Computed values

r2SCAN+rVV10 gives Na2CdSe2 in Ibam a formation energy of -1.0 eV per atom.
r²SCAN gives hexagonal tantalum tungsten nitride (Ta₂WN₃) in P6̄, No. 174 a formation energy of -0.9 eV per atom.
GGA-PBEsol predicts that tetragonal intermetallic TiTaRhAl in P4mm, No. 99 has a formation energy of -0.5 eV per atom.
r²SCAN predicts that orthorhombic lanthanum zirconium arsenide (LaZrAs₄) in Pmn2₁, No. 31 has a formation energy of -1.0 eV per atom.
rev-vdW-DF2 predicts that SbIF2 in Amm2 has a formation energy of -1.6 eV per atom.
PET-MAD-S 1.6 (machine-learned potential) predicts that AlTaC2 in R-3m has a formation energy of -0.3 eV per atom.
r2SCAN+rVV10 gives BeP2O6 in Cc a formation energy of -2.5 eV per atom.
r²SCAN gives trigonal intermetallic Na₂HoIn₃ in P3̄m1, No. 164 a formation energy of -0.3 eV per atom.
r²SCAN gives NaCo(CO3)2 in R-3c a formation energy of -1.5 eV per atom.
GGA-PBE predicts that U2CN in I41/amd has a formation energy of -0.7 eV per atom.
GGA-PBEsol gives VFeSb in F-43m a formation energy of -0.3 eV per atom.
r²SCAN predicts that AgO in R-3 has a formation energy of -0.1 eV per atom. In the lab, Ag2O2 (P21/c) shows a formation enthalpy of -24.3 kJ/mol (single crystal, 298 K).